DFT results

compound & symmetry & functional & remark & result \\
\hline
W$_{2}$SeTe$_{3}$ & Pm, no. 6 & rev-vdW-DF2 & - & unit-cell volume 152.4 Å³; number of formula units Z 1 \\
ZnCo(OH)$_{4}$ & Cm, no. 8 & r2SCAN+rVV10 & - & unit-cell volume (20 atoms) 158.2 Å³ \\
Ge$_{3}$Sn & C2/m, no. 12 & DFT (PBEsol) & - & unit-cell volume 411.1 Å³; number of atoms in the cell 16 \\
CoPt$_{3}$ & P4/mmm, no. 123 & DFT (PBEsol) & - & unit-cell volume (4 atoms) 55.94 Å³ \\
K2HfI6 & I4/m & r2SCAN+rVV10 & - & unit-cell volume 726.1 Å³; number of formula units Z 2 \\
SrTl$_{2}$ & P6$_{3}$/mmc, no. 194 & DFT (PBE) & - & unit-cell volume (Z = 2) 198.1 Å³ \\
Au3Cd2 & P-3m1 & DFT (PBEsol) & - & unit-cell volume 100.7 Å³; number of formula units Z 1 \\
Ti$_{2}$CAl MAX phase & P6$_{3}$/mmc, no. 194 & DFT (PBEsol) & - & unit-cell volume 109.0 Å³; number of formula units Z 2; volume per atom 13.62 Å³ \\
MgPdRuGe2 & I-4m2 & MACE-MPA-0 (machine-learned potential) & - & unit-cell volume (Z = 2) 175.6 Å³; volume per atom 17.56 Å³ \\
indium monosulfide (InS) & Pnnm, no. 58 & r2SCAN meta-GGA & - & unit-cell volume (Z = 4) 198.8 Å³ \\
copper(II) stannate (CuSnO$_{3}$) & P2$_{1}$/c, no. 14 & r2SCAN+rVV10 & - & unit-cell volume (80 atoms) 913.6 Å³ \\
TaMoGeSi$_{3}$ & P4mm, no. 99 & DFT-LDA & - & unit-cell volume 83.91 Å³; number of atoms in the cell 6; volume per atom 13.99 Å³ \\
Mg$_{4}$CdS$_{5}$ & I$\bar{4}$, no. 82 & r2SCAN+rVV10 & - & unit-cell volume 457.8 Å³; number of formula units Z 2; volume per atom 22.89 Å³ \\
Ca$_{5}$ZnO$_{6}$ & P$\bar{6}$m2, no. 187 & DFT (PBE) & - & unit-cell volume 191.4 Å³; number of atoms in the cell 12 \\
K$_{4}$LiGaF$_{8}$ & C2/m, no. 12 & DFT (PBE) & - & unit-cell volume 445.8 Å³; number of atoms in the cell 28 \\
TiV$_{2}$O$_{4}$ & P$\bar{3}$m1, no. 164 & r2SCAN+U & - & unit-cell volume (Z = 2) 163.1 Å³ \\
SnPt2S3Se3 & Cm & rev-vdW-DF2 & - & unit-cell volume (18 atoms) 396.3 Å³ \\
ilmenite-type nickel titanium oxide & - & SevenNet-l3i5 (machine-learned potential) & not the ground state & unit-cell volume (hexagonal axes, 30 atoms) 311.6 Å³; volume per atom 10.39 Å³ \\
Sn2S3Se & P-3m1 & rVV10 & - & unit-cell volume 293.7 Å³; number of formula units Z 2; volume per atom 24.47 Å³ \\
Ag2ZnSiS4 & Pmn21 & r2SCAN meta-GGA & - & unit-cell volume 331.7 Å³; number of atoms in the cell 16; volume per atom 20.73 Å³ \\
Ti$_{4}$GeC$_{2}$P & P$\bar{6}$m2, no. 187 & LAK & - & unit-cell volume (8 atoms) 106.2 Å³ \\
Hf$_{3}$TiS$_{8}$ & R$\bar{3}$m, no. 166 & rev-vdW-DF2 & - & unit-cell volume (hexagonal axes) 786.4 Å³; number of atoms in the cell 36 \\
GdCr$_{3}$Ge$_{2}$ & P6/mmm, no. 191 & r2SCAN meta-GGA & - & unit-cell volume (6 atoms) 106.9 Å³ \\
Na3YCl6 & R-3 & r2SCAN meta-GGA & - & unit-cell volume (hexagonal axes) 787.8 Å³; number of atoms in the cell 30 \\